formula	space group	system	theory	spin splitting of the conduction band edge (r2SCAN+G0W0) [eV]	energy separation between the spin-up and spin-down valence band maxima in single-shot GW starting from r2SCAN [eV]
Co3O2F4	P21/c	start: r²SCAN	G0W0@r2SCAN	0.00	0.00